DFT results

r²SCAN predicts that La2Sm3CuBi3 (P63/mcm) (remark: 4f moments left out; the magnetic order is undecided) has a net magnetic moment of 0.88 μB per formula unit.